According to r²SCAN+U, NiV3O8 [P1] has a unit cell volume (12 atoms) of 136.9 Å³.
According to r²SCAN+rVV10, Fr2Li3Br5 [C2/m] has a conventional cell volume (20 atoms) of 627.6 Å³ and a volume per atom of 31.38 Å³.
At the DFT (LDA) level, Al₂LaLuO₆ [P3m1, trigonal] shows a cell volume (Z = 1) of 118.2 Å³.
According to DFT (r2SCAN), LiPV [P4/nmm, tetragonal] has a unit cell volume of 89.22 Å³ and a number of atoms in the cell of 6.
At the DFT (r2SCAN) level, Al₃C₃Er [P6₃/mmc, hexagonal] shows a volume of the conventional unit cell of 172.3 Å³ and a number of formula units Z of 2.
According to DFT (r2SCAN), GaGeSn₈ [I4̄, tetragonal] has a unit-cell volume of 652.0 Å³, a number of formula units Z of 2 and a volume per atom of 32.60 Å³.
At the DFT (r2SCAN) level, Hf₃Rh₂Ti [P4/mmm, tetragonal] shows a unit cell volume of 107.4 Å³ and a number of formula units Z of 1.
At the r²SCAN+U level, Fe2OF4 [Ima2] shows a unit cell volume (28 atoms) of 390.6 Å³.
According to EAM (force field), L12 FePt₃ [Pm3̄m, cubic] (remark: not the ground state) has a cell volume V (Z = 1) of 55.68 Å³ and a volume per atom of 13.92 Å³.
According to DFT (r2SCAN), rock-salt STh has a cell volume V (8 atoms) of 187.4 Å³.
According to DFT-PBE, O₄TiV [I4̄m2, tetragonal] has a unit-cell volume (Z = 2) of 136.9 Å³.
At the MACE-MPA-0 (machine-learned potential) level, L12 Al₃Zr [Pm3̄m, cubic] shows a unit cell volume (4 atoms) of 68.59 Å³ and a volume per atom of 17.15 Å³.
At the DFT-PBEsol level, AsCsMg₂NaSb [Imm2, orthorhombic] shows a unit cell volume (24 atoms) of 744.9 Å³.
At the SG4 level, GePSbZn [Cm, monoclinic] shows a volume of the conventional unit cell of 188.1 Å³ and a number of formula units Z of 2.
At the DFT (r2SCAN) level, Cs4Au3F13 [C2/m] shows a unit cell volume of 804.8 Å³ and a number of atoms in the cell of 40.
At the BLYP level, Hf₄HgPd [P4/mmm, tetragonal] shows a volume of the unit cell of 129.8 Å³, a number of formula units Z of 1 and a volume per atom of 21.63 Å³.
According to vdW-DF3-opt1, In₃OsSc₂ [P4/mmm, tetragonal] has a volume of the conventional unit cell of 129.9 Å³ and a number of atoms in the cell of 6.
At the r²SCAN+rVV10 level, Ag2ScCl7 [P-1] shows a cell volume (60 atoms) of 1469 Å³.
According to DFT-PBEsol, rock-salt ThN [Fm-3m] has a unit cell volume (8 atoms) of 134.6 Å³.
According to PET-OMAD-S (machine-learned potential), Al3GaSb4 [P-43m] has a conventional cell volume of 232.0 Å³, a number of formula units Z of 1 and a volume per atom of 28.99 Å³.
According to r²SCAN+rVV10, Cs₂Cu₂HgS₂Se [Cmcm, orthorhombic] has a unit cell volume of 972.2 Å³, a number of atoms in the cell of 32 and a volume per atom of 30.38 Å³.
At the PET-OMat-S (machine-learned potential) level, CrHf₂N [P6₃/mmc, hexagonal] (remark: not the ground state) shows a volume of the unit cell of 123.6 Å³ and a number of formula units Z of 2.
At the DFT (r2SCAN) level, CdBeSe2 [Pna21] shows a cell volume V (16 atoms) of 355.7 Å³.
At the DFT-PBEsol level, AgAuGeO₂ [C2/c, monoclinic] shows a conventional cell volume of 308.4 Å³ and a number of formula units Z of 4.